Eu2P3N7 (P-421m) / r2SCAN / total magnetic moment per formula unit 12.0 Bohr magnetons
In2AlP3 (I-4m2) / r2SCAN / total magnetic moment per formula unit 0.00 Bohr magnetons
Au5SbS4 (P-1) / r2SCAN+rVV10 / total magnetic moment per formula unit 0.00 Bohr magnetons
Ru2Ni2GeSi (P4mm) / HSE06 (remark: another spin order may be lower) / total magnetic moment per formula unit 3.64 Bohr magnetons
NaGaSn7 intermetallic (P-43m) / r2SCAN+rVV10 / total magnetic moment per formula unit 0.00 Bohr magnetons
SmPtSn intermetallic (P-62m) / r2SCAN (remark: 4f moments left out) / total magnetic moment per formula unit 0.00 Bohr magnetons
Y3Cu2Ga3 intermetallic (Cmcm) / r2SCAN / total magnetic moment per formula unit 0.00 Bohr magnetons
Cs8(SH)4(SeH)3F (Pm) / r2SCAN+rVV10 / total magnetic moment per formula unit 0.00 Bohr magnetons